HfNiCuAl intermetallic (P6_3mc, no. 186); r2SCAN meta-GGA; reflectance (λ = 450 nm): 49 %; reflectance (λ = 550 nm): 46 %; reflectance (λ = 633 nm): 43 %; reflectance (λ = 650 nm): 41 %
Ta3W2 intermetallic (I4/mmm, no. 139); r2SCAN meta-GGA; reflectance (λ = 450 nm): 50 %; reflectance (λ = 550 nm): 53 %; reflectance (λ = 633 nm): 53 %; reflectance (λ = 650 nm): 53 %